Calculated properties

1. monoclinic AgScW₂O₈ (C2/c), for T = 300 K: DFT-r2SCAN lattice thermal conductivity along the a axis within a single 100 nm grain 2.6 W m⁻¹ K⁻¹, lattice contribution to the thermal conductivity along b within one grain of size 100 nm 1.8 W m⁻¹ K⁻¹, lattice thermal conductivity along the c axis within a single 100 nm grain 4.0 W m⁻¹ K⁻¹
2. rhombohedral InGeSe (R-3m), for T = 300 K: r²SCAN+rVV10 lattice thermal conductivity along the a axis within a single 100 nm grain 8.2 W m⁻¹ K⁻¹, lattice contribution to the thermal conductivity along b within one grain of size 100 nm 8.2 W m⁻¹ K⁻¹, lattice thermal conductivity along the c axis within a single 100 nm grain 0.86 W m⁻¹ K⁻¹
3. orthorhombic AlOCl (Pca2₁), for T = 300 K: r²SCAN+rVV10 lattice thermal conductivity along the a axis within a single 100 nm grain 7.1 W m⁻¹ K⁻¹, lattice contribution to the thermal conductivity along b within one grain of size 100 nm 0.41 W m⁻¹ K⁻¹, lattice thermal conductivity along the c axis within a single 100 nm grain 8.2 W m⁻¹ K⁻¹
4. hexagonal La₃FeAlS₇ (P6₃), for T = 300 K: DFT-r2SCAN lattice thermal conductivity along the a axis within a single 100 nm grain 0.66 W m⁻¹ K⁻¹, lattice contribution to the thermal conductivity along b within one grain of size 100 nm 0.66 W m⁻¹ K⁻¹, lattice thermal conductivity along the c axis within a single 100 nm grain 0.97 W m⁻¹ K⁻¹